YbIrO3 in Cmcm was studied in DFT-r2SCAN, where its μ_0M equals 0.21 T and its spin polarization at E_F equals -93 %.

Within r2SCAN+rVV10, TlPb₂PuBr₈ in #10 is found to have a μ_0M of 0.13 T.

Within DFT-r2SCAN, Hf5Co6Al in Immm is found to have a μ_0M of 0.32 T and a spin polarization at E_F of 90 %.

Rb₄PaO₅ in #79 was studied in DFT-r2SCAN, where its μ_0M equals 0.055 T.

Within DFT-r2SCAN, YbOsO₃ in #63 is found to have a μ_0M of 0.13 T and a spin polarization at E_F of -82 %.

Within DFT-r2SCAN, PaMo₆S₈ in #148 is found to have a μ_0M of 0.043 T.

FeCoNi in #107 was studied in DFT-r2SCAN, where its μ_0M equals 1.92 T and its spin polarization at E_F equals -54 %. As measured, FeCoNi (Fm-3m) has a saturation magnetisation of 1.316 T (polycrystal).

KPuP2S7 in P21/c was studied in DFT-r2SCAN, where its μ_0M equals 0.21 T.

CeHg₄Pb in #191 was studied in DFT-r2SCAN, where its μ_0M equals 0.093 T.

NaNp₂Cl₈ in #2 was studied in r2SCAN+rVV10, where its μ_0M equals 0.27 T.

CrPd₄CuGa₂ in #123 was studied in DFT-r2SCAN, where its μ_0M equals 0.46 T and its spin polarization at E_F equals 2 %.

Within DFT-r2SCAN, Fe₂Pd₃Cu in #123 is found to have a μ_0M of 1.04 T and a spin polarization at E_F of -62 %.